Calculated properties

| crystal | symmetry | case | method | calculated band gap [eV] |
|---|---|---|---|---|
| ScBe2CN | P3m1 | - | HSE06 | 1.3 |
| BaGdH₆Rb | Imm2, no. 44 | - | r²SCAN | 1.0 |
| AlSe₂Tl | I4/mcm, no. 140 | - | HSE06 | 1.0 |
| AlAs₂In₂Sb | P3m1, no. 156 | (0001) plane strained biaxially by +1.6% | PBE+SOC | 0.0 |